DFT results

Q: What does r2SCAN+U give for UPrO4 (R-3m)?
A: The U-site m_spin magnitude (incl. SOC, excl. 4f moments) is 0.85 Bohr magnetons.

Task: estimate the r2SCAN+U result for UHoCa2O6 (R3).
Answer: U-site m_spin magnitude (incl. SOC, excl. 4f moments) 0.89 Bohr magnetons and net spin magnetic moment with spin-orbit coupling, excluding 4f moments 0.95 μB per formula unit